crystal, space group, system, functional, remark, result
a-GeSiTe (atomic ratio Ge:Si:Te = 24:36:40), -, -, r2SCAN+rVV10, a learned potential made the glass, harmonic phonon specific heat at 500 K 0.306 J/g·K; harmonic phonon specific heat at 600 K 0.309 J/g·K
N12P6SZn4, I-43m, conduction electrons, r2SCAN + SOC, -, max. power factor/τ (T = 300 K) 6.2 ×10¹⁰ W/(m K² s); max. power factor/τ (T = 600 K) 19 ×10¹⁰ W/(m K² s); max. power factor/τ (T = 900 K) 32 ×10¹⁰ W/(m K² s)
Ba2Bi2O2S3, C2/m, calculated at 300 K, r2SCAN+rVV10, -, 50% quantile of the κL-weighted phonon frequency distribution 41 cm-1; 90% quantile of the κL-weighted phonon frequency distribution 168 cm-1
TeSe2, R-3m, -, r2SCAN+rVV10, -, principal component of the electric field gradient at the tellurium site 1.80 ×10²¹ V/m²; η of the EFG at Te 0.00; principal component of the electric field gradient at the selenium site 2.04 ×10²¹ V/m²; η of the EFG at Se 0.00
CaCs2H4, I4/mmm, (001) face, r2SCAN+rVV10, -, surface ionization energy 3.69 eV
erbium trihydroxide, P63/m, -, r2SCAN meta-GGA, -, Er 5d PDOS per atom integrated over occupied states 1.2; occupied Er 5d band center relative to the valence band maximum -2.98 eV; O 2p PDOS per atom integrated over occupied states 5.0; occupied O 2p band center relative to the valence band maximum -2.62 eV; H 1s PDOS per atom integrated over occupied states 0.3; occupied H 1s band center relative to the valence band maximum -5.42 eV
Ba2Cu2O8PbTl2, I4/mmm, -, r2SCAN meta-GGA, -, magnetic moment per atom 0.00 μ_B/atom
Al2As3Ga, Cc, "Cr_Ga center, under the most favorable growth conditions for the defect", r2SCAN with HSE06 band edges, -, formation energy E_f of the defect with charge +1 for a Fermi level at the top of the valence band 1.10 eV; formation energy E_f of the defect with charge 0 for a Fermi level at the top of the valence band 1.47 eV; formation energy E_f of the defect with charge -1 for a Fermi level at the top of the valence band 2.62 eV; formation energy E_f of the defect with charge -2 for a Fermi level at the top of the valence band 4.51 eV
AgAu3Ba8, R-3m, -, r2SCAN+rVV10, -, bulk modulus B 12 GPa
coulsellite (AlCaF14Mg3Na3), -, -, r2SCAN meta-GGA, -, energy above the convex hull 0.0 meV atom⁻¹; E_coh 4.90 eV/atom; ρ 3.05 g/cm³
a-GeAsTe (atomic ratio Ge:As:Te = 25:15:60), -, -, r2SCAN with HSE06's shift, a learned potential made the glass, refractive index at 1550 nm 4.204
ordered CaCu2Te1.5Se0.5, Cm, -, DFT (PBEsol), -, volume per atom 21.9 Å³/atom